Compound; Space group; System; Theory; Remark; Result
RbKAuSb; P21/m; Rb-site Ca, 1 out of 8; r²SCAN; doubtful; energy of substitution 0.61 eV
Sn2GePb; I-42d; -0.75% uniaxial strain along [001]; r²SCAN; -; "lattice parameter a 6.472 Å; c 12.69 Å; ρ 6.465 g/cm^3; mean nearest-neighbour distance 2.730 Å; shortest Pb–neighbor distance in the first coordination shell 2.906 Å; first-shell Pb bond distance (max.) 2.906 Å"
TaW7; P-4m2; -; EAM (force field); -; "polycrystalline shear wave velocity 2.628 km s⁻¹; ΘD (elastic) 340.9 K"
amorphous aluminum boron silicon oxide (B/(Al+B+Si) = 0.4, Si/(Al+B+Si) = 0.07); -; -; r2SCAN+rVV10; a learned potential made the glass; "harmonic cV at 100 K 0.263 J g⁻¹ K⁻¹; harmonic cV at 150 K 0.432 J g⁻¹ K⁻¹; harmonic cV at 200 K 0.582 J g⁻¹ K⁻¹; harmonic cV at 250 K 0.710 J g⁻¹ K⁻¹; harmonic cV at 300 K 0.816 J g⁻¹ K⁻¹; harmonic cV at 400 K 0.976 J g⁻¹ K⁻¹"
Ag3Pd3IrO8; C2/m; -; HSE; -; computed Eg 0.84 eV
Ba4CaZn; P4/mmm; (101) surface, 8.0 Å film; DFT-LDA; -; E_vac − EF 2.56 eV
Ag2HgSnTe2S2; Fmm2; holes; HSE06 + SOC; -; "maximum power factor per unit relaxation time (PF/τ) at 300 K 21 ×10¹⁰ W/(m K² s); maximum power factor per unit relaxation time (PF/τ) at 600 K 43 ×10¹⁰ W/(m K² s); maximum power factor per unit relaxation time (PF/τ) at 900 K 58 ×10¹⁰ W/(m K² s)"
PdAlF6; P-1; -; r²SCAN; -; "EFG tensor eigenvalue Vzz for Al -2.25 ×10²¹ V/m²; aluminum electric field gradient (EFG) asymmetry parameter 0.08; unsigned quadrupole coupling constant (QCC) of Al 7.99 MHz; highest nuclear quadrupole resonance frequency of aluminum 2.39 MHz"
Sr3AlSb3; Cmce; -; HSE06 + SOC; -; "intrinsic carrier conc. (T = 600 K) 1.1e+16 cm⁻³; intrinsic carrier conc. (T = 900 K) 3.6e+17 cm⁻³"
Sc3GaN2; P63/mmc; -; r²SCAN; -; "ρ(300 K) for 8 nm × 8 nm wire (r2SCAN, SOC-corrected where applicable) 46.7 uOhm cm; Drude relaxation time at 300 K (r2SCAN, with any spin-orbit correction) 6.2 fs; electron-phonon resistivity at 77 K in the Ziman approximation 10.99 uOhm cm; unscreened free-carrier plasma energy (r2SCAN meta-GGA, any SOC correction included) 4.01 eV; relative increase in electron-phonon resistivity with temperature at 300 K in r²SCAN (spin-orbit correction included, if any) 0.350 % per K; ratio of worst-direction to best-direction resistivity in r2SCAN, after any SOC correction 13.31"
Mg4RhCu3; P4/mmm; -; r²SCAN; -; "plasma frequency 6.33 eV; rms Fermi velocity ⟨v_F²⟩^(1/2) 7.79 ×10⁵ m/s; product of resistivity and mean free path 10.0 ×10⁻¹⁶ Ω m²; ωp,min 5.88 eV; largest principal plasma frequency 6.55 eV; figure of merit ρλ along the optimal transport axis 9.55 ×10⁻¹⁶ Ω m²"
LiMoSiO4; Cmcm; -; r2SCAN+U; -; "electron occupation of the 4d subshell per molybdenum atom 4.1; occupied Mo 4d band center relative to the valence band maximum -2.96 eV; electron occupation of the 3p subshell per silicon atom 0.9; occupied Si 3p band center relative to the valence band maximum -5.64 eV; electron occupation of the 2p subshell per oxygen atom 5.1; occupied O 2p band center relative to the valence band maximum -4.19 eV"